At the r²SCAN level, TiSiC2 in P3m1 shows a unit cell volume (Z = 1) of 46.74 Å³.
At the r²SCAN level, Sr$_{2}$ThS$_{4}$ in Cmmm shows a unit cell volume (Z = 2) of 438.8 Å³ and a volume per atom of 31.35 Å³.
According to r²SCAN, TiWN$_{2}$ in P4/mmm has a unit cell volume (Z = 1) of 39.16 Å³ and a volume per atom of 9.790 Å³.
According to PBEsol, AuSn$_{2}$ in R$\bar{3}$m has a unit cell volume (hexagonal axes, Z = 3) of 223.3 Å³ and a volume per atom of 24.81 Å³.
At the MACE-MPA-0 (machine-learned potential) level, HgZnS$_{2}$ in P3m1 shows a unit cell volume of 93.59 Å³, a number of formula units Z of 1 and a volume per atom of 23.40 Å³.
At the PBE level, B1 calcium monotelluride shows a unit cell volume (8 atoms) of 261.8 Å³.
At the r²SCAN level, Pd$_{3}$Te$_{2}$ in Ibam shows a unit cell volume of 400.2 Å³ and a number of formula units Z of 4.
According to PBE, Mg$_{2}$Cd$_{2}$Zn$_{3}$HgTe$_{8}$ in Cm has a unit cell volume of 1064 Å³, a number of atoms in the cell of 32 and a volume per atom of 33.24 Å³.
According to r²SCAN, orthorhombic calcium hafnium oxide has a unit cell volume (Z = 4) of 253.8 Å³.
At the HSE06 level, Ir$_{4}$Ga$_{4}$AlB in C2/m shows a unit cell volume of 289.4 Å³ and a number of formula units Z of 2.
At the PBE level, LuMn$_{4}$Si$_{2}$ in P4$_{2}$/mnm shows a unit cell volume of 184.7 Å³ and a number of formula units Z of 2.
According to PBE, rock-salt tantalum(IV) carbide has a unit cell volume (Z = 4) of 89.75 Å³ and a volume per atom of 11.22 Å³.